Simulation summary

Calculations on the BaCuScSeS₂(130) surface (Cmcm) (terminated by Cu over Ba) with DFT (r2SCAN) yield a surface energy γ of 0.43 J m-2.
Calculations on the point defect Va_O× (next to 4 Y) in Y₆IrO₁₂ (R3̄) (38-atom cell, chemical potentials of the pure elements) with r2SCAN+rVV10 yield a ΔEf of 2.71 eV.
With DFT (r2SCAN), we obtain for Ba₂Cr₃As₂O₂ (I4/mmm) a first moment of the normalized barium partial phonon density of states of 105 cm-1, a first moment of the normalized chromium partial phonon density of states of 196 cm-1, a first moment of the normalized arsenic partial phonon density of states of 151 cm-1 and a first moment of the normalized oxygen partial phonon density of states of 338 cm-1.
Calculations on the CrFe₆Ge(101) surface (P4/mmm) (terminated by 2 Fe over 2 Fe and 2 Fe) with DFT (r2SCAN) yield a work function Φ of 3.84 eV.
Calculations on Li₂In₂GeSe₆ (Cc) with r2SCAN+rVV10 yield an E_form of -0.82 eV per atom.
Calculations on Sr3BiSe4 (I4/mmm) with r2SCAN+rVV10 yield a bandwidth of hyperbolic dispersion of 1.80 eV and a ⟨ε2^inter⟩ (800–2500 nm) of 0.18.
Calculations on Lu3CdN (Pm-3m) with DFT (r2SCAN) yield a perceptual lightness L* of 74, a redness (a*) of -5, a b* of -2 and a chroma (C*ab) of 5.
Calculations on Ba₂ScInSe₅ (Cmc2₁) with r2SCAN+rVV10 yield a bulk modulus B of 42 GPa.
Calculations on the point defect Va_La× in CaLaPtGe₂ (C2/m) (lanthanum-rich environment) with DFT (r2SCAN) yield an unrelaxed E_form of 4.87 eV.
Calculations on Al₂BiSb (I4̄2d) with r2SCAN+rVV10 yield an average atomic basin volume of aluminum from Bader analysis of 11.4 Å3, an average atomic basin volume of bismuth from Bader analysis of 50.0 Å3 and an average atomic basin volume of antimony from Bader analysis of 49.0 Å3.
Calculations on Na3Eu2(BO3)3 (Amm2) with DFT (r2SCAN) yield a Eu 5d orbital occupancy per atom of 1.1, a DOS-weighted average of E − E_VBM over occupied Eu 5d states of -3.22 eV, a Eu 4f orbital occupancy per atom of 6.2, a DOS-weighted average of E − E_VBM over occupied Eu 4f states of -0.91 eV, a B 2p orbital occupancy per atom of 1.1 and a DOS-weighted average of E − E_VBM over occupied B 2p states of -4.35 eV.
With rev-vdW-DF2, we obtain for the rhombohedral Sb(011̄5) surface (R3̄m) a work function Φ of 4.56 eV. As measured, Sb (R-3m) has a work function of 4.56 eV (approximate, photoelectric threshold).
With DFT (r2SCAN), we obtain for a self-trapped hole in orthorhombic Y2TiO5 (Pnma) a self-trapping energy of 0.65 eV, a trap level above the valence band edge of 1.84 eV, a distortion energy E_dist of 1.19 eV and a barrier height for site-to-site hopping of 0.05 eV.
With DFT (r2SCAN), we obtain for CsRbK2Sb2O5 (Cm) a bandgap (r2SCAN, SOC not included) of 3.32 eV.
With HSE06 + spin-orbit coupling, we obtain for electrons as charge carriers in Ba₂Mg₂P₃ (C2/m) a Seebeck coefficient S at T = 900 K and doping concentration 1e+18 cm⁻³ of -489 uV/K, a Seebeck coefficient S at T = 900 K and doping concentration 1e+19 cm⁻³ of -430 uV/K, a Seebeck coefficient S at T = 900 K and doping concentration 1e+20 cm⁻³ of -234 uV/K and a Seebeck coefficient S at T = 900 K and doping concentration 1e+21 cm⁻³ of -63 uV/K.
With DFT (r2SCAN), we obtain for YCo₂GeP (I4mm) a reflectance at 450 nm of 40 %, a reflectance at 550 nm of 39 %, a reflectance at 633 nm of 41 % and a reflectance at 650 nm of 41 %.